{"compound": "ScPd3B (scandium palladium boride)", "space_group": "Pm-3m", "method": "DFT-PBEsol", "ρ [g/cm^3]": 8.567, "⟨dNN⟩ [Å]": 2.260, "cell parameter a [Å]": 4.173, "average nearest-neighbor distance at the 12-coordinate Sc site [Å]": 2.951}
{"compound": "BaCa2O3 (barium calcium oxide)", "space_group": "P-3m1", "method": "DFT-r2SCAN", "ρ [g/cm^3]": 4.64, "ΔE vs. competing phases [meV atom⁻¹]": 63, "cohesive energy [eV per atom]": 5.46}